Calculated properties

Task: estimate the r2SCAN result for LaCu2AlGe in P4/nmm.
Answer: ⟨ε2^inter⟩ (800–2500 nm) 26